DFT results

Within r2SCAN+rVV10, RbMgAlCl6 (space group P-31c) is found to have a zz component of the Cl electric-field-gradient tensor in its principal axis system of 9.30 ×10²¹ V/m², a Cl quadrupolar asymmetry parameter η$_{Q}$ of 0.79, a magnitude of the Cl quadrupole coupling constant of 18.4 MHz and a highest zero-field quadrupole resonance frequency of the Cl nuclei of 10.1 MHz.
The (10-10) face of Y$_{6}$MnSn$_{2}$ (space group P-62m) (20.9 Å slab) was studied in r2SCAN (remark: doubtful), where its spin polarization ratio near the Fermi energy equals -61.29 %.
BaGe2O5 (space group P-1) was studied in vdW-DF3-opt2 (remark: doubtful), where its direction-averaged hole mass m$_{h}$ (harmonic mean) equals 2.504 m₀.
Within r2SCAN, TiTa$_{5}$Fe$_{6}$ (space group Immm) is found to have a density of states at the Fermi energy of 0.61 per eV per atom.